[HSE06+D3] YSbSe₄ (space group Pmn2₁): cell volume = 305.6 Å³, number of formula units Z = 2, volume per atom = 25.47 Å³
[r2SCAN+rVV10] In₃Hg₂Ag₃Se₈ (space group P4̄): unit cell volume (Z = 1) = 446.9 Å³, volume per atom = 27.93 Å³
[r2SCAN+rVV10] Ti₂AgTe₄ (space group P2/m): unit cell volume (Z = 1) = 183.6 Å³, volume per atom = 26.23 Å³
[PET-OMAD-S (machine-learned potential)] MgAg2SiTe4 (space group I-42m): unit cell volume (Z = 2) = 489.4 Å³
[hybrid DFT (HSE06)] TaGaBaO₅ (space group C2/c): unit cell volume (Z = 4) = 463.2 Å³
[PET-OMat-S (machine-learned potential)] VHfBa₂S₆ (space group P3̄m1): volume of the conventional unit cell (10 atoms) = 240.8 Å³
[DFT (r2SCAN)] Ni₂Sc (space group Fd3̄m): unit cell volume = 321.1 Å³, number of formula units Z = 8
[WC] LaS (space group I4/mmm): volume of the conventional unit cell (Z = 2) = 98.24 Å³, volume per atom = 24.56 Å³
[DFT (PBE)] Co₂KTe₂ (space group I4/mmm): unit cell volume = 240.9 Å³, number of formula units Z = 2
[r2SCAN+rVV10] BaTlTeBr (space group R3̄m): unit cell volume (hexagonal axes) = 954.7 Å³, number of formula units Z = 6
[DFT (r2SCAN)] Ga₂In₆Ag₂As₇Te₃ (space group C2): cell volume (40 atoms) = 1145 Å³
[DFT (PBEsol)] SnIn₂Au₄Ca (space group R3̄m): volume of the conventional unit cell (hexagonal axes, Z = 3) = 500.1 Å³, volume per atom = 20.84 Å³
[DFT (PBEsol)] CsCl-type AgY: unit cell volume (Z = 1) = 45.91 Å³
[MEAM (force field)] Al₂Fe₇ (space group P3̄m1): conventional cell volume = 107.7 Å³, number of formula units Z = 1
[PET-MAD-S 1.6+D3(BJ) (machine-learned potential)] Al₂Ga₆Se₅S₃ (space group P3m1): volume of the unit cell = 372.2 Å³, number of formula units Z = 1
[PET-OMat-S (machine-learned potential)] In₄AlP₂Sb₃ (space group Cm): cell volume = 615.0 Å³, number of formula units Z = 2
[rigid-ion Morse (force field)] NiCoO₂ (space group P2/m) (remark: doubtful): unit cell volume = 37.44 Å³, number of formula units Z = 1
[B3PW91] HfZrN2O (space group I4mm): unit-cell volume = 174.4 Å³, number of formula units Z = 2, volume per atom = 17.44 Å³
[PBE+U] Ba6Y2Cr4O15 (space group C2): volume of the conventional unit cell = 875.3 Å³, number of formula units Z = 2
[DFT (r2SCAN)] Ir₄Zr₃HfAs₄ (space group P4̄3m): volume of the conventional unit cell = 228.9 Å³, number of atoms in the cell = 12
[DFT (PBEsol)] Hf₂NbZrSi₄ (space group Pmmm): cell volume (Z = 1) = 133.7 Å³
[SevenNet-0 (machine-learned potential)] Mo₂Au₂O₇ (space group P1̄): unit cell volume = 354.0 Å³, number of formula units Z = 2
[DFT (r2SCAN)] MnPbLi₂S₄ (space group I4̄2m): unit-cell volume = 333.9 Å³, number of formula units Z = 2, volume per atom = 20.87 Å³
[BLYP] HfGa₂MgO₆ (space group R3): conventional cell volume (hexagonal axes) = 336.2 Å³, number of formula units Z = 3, volume per atom = 11.21 Å³
[DFT (r2SCAN)] Lu₂SiSe (space group R3̄m): cell volume (hexagonal axes) = 276.5 Å³, number of formula units Z = 3
[DFT (r2SCAN)] Zr4VCN4 (space group I4mm): volume of the conventional unit cell (20 atoms) = 237.1 Å³, volume per atom = 11.85 Å³
[DFT (PBEsol)] Sr₂LiGe₃ (space group Pnnm): cell volume = 589.4 Å³, number of formula units Z = 4, volume per atom = 24.56 Å³
[DFT (PBE)] GaIn₂Sb₃ (space group P3m1): unit-cell volume (6 atoms) = 206.2 Å³
[r2SCAN+rVV10] Al₁₆Zn₈Li₁₆Se₃₉ (space group P1): unit cell volume (Z = 1) = 1805 Å³
[DFT (r2SCAN)] Zn₄Pd₂Sr₃ (space group C2/m): conventional cell volume (Z = 2) = 433.1 Å³
[DFT (PBEsol)] ZrHfSr₂O₆ (space group Amm2): volume of the conventional unit cell = 278.6 Å³, number of formula units Z = 2
[PET-OMat-S (machine-learned potential)] Sb3Fe2AlO9 (space group Cmmm): volume of the conventional unit cell = 354.5 Å³, number of formula units Z = 2